First-principles data

| compound | space group | theory | net moment [μB/formula unit] |
|---|---|---|---|
| hexagonal titanium selenide (Ti3Se4) | #176 | r²SCAN | 0.05 |